Calculated properties

Compound; Space group; Functional; Result
Hf2O; #162; DFT (r2SCAN); "conventional cell volume (9 atoms) 137.3 Å³; volume per atom 15.26 Å³"
Al2Cu3Ta; #194; DFT (r2SCAN); "conventional cell volume 163.2 Å³; number of formula units Z 2"
LaMgCu4; F-43m; DFT (r2SCAN); conventional cell volume (Z = 4) 395.0 Å³
MgMnRhPt; F-43m; r2SCAN+rVV10; conventional cell volume (Z = 4) 232.3 Å³
Rb3Co2O5; Cmc21; r2SCAN+U; conventional cell volume (Z = 4) 744.4 Å³
Be2PbSe4Zn; #6; DFT (r2SCAN); "conventional cell volume 179.7 Å³; number of atoms in the cell 8; volume per atom 22.46 Å³"
B2 LaMg; #221; HSE03; "conventional cell volume 62.92 Å³; number of atoms in the cell 2"
PbS2 (lead(IV) sulfide); #136; hybrid DFT (HSE06); "conventional cell volume 158.7 Å³; number of formula units Z 2; volume per atom 26.45 Å³"